Ac5Nb2O12 (actinium niobium oxide) (space group C2/m, monoclinic) by r2SCAN meta-GGA => electron effective mass along [010] 2.3 mₑ
Sr7Zr(BO3)6 (space group R-3), Zr on Sr's site, site 3a at 0 0 0 by r2SCAN with HSE06 band edges => number of unpaired electrons (q = +2) 0.00, number of unpaired electrons (q = +1) 1, number of unpaired electrons (q = 0) 0.00
FeRh(110)/WC(10-10) by r2SCAN+rVV10 => work of separation W_sep 4.45 J m-2, minimum atom–atom distance between film and substrate 1.88 Å, work function difference (FeRh minus WC) -0.578 eV
Zr-Ir-Zn-In compound ZrIrZnIn (space group F-43m, cubic), +2% uniaxial strain along [110], other dimensions held by HSE06 hybrid DFT => lowest optical-branch frequency at the BZ center (negative for an imaginary mode) 86.58 1/cm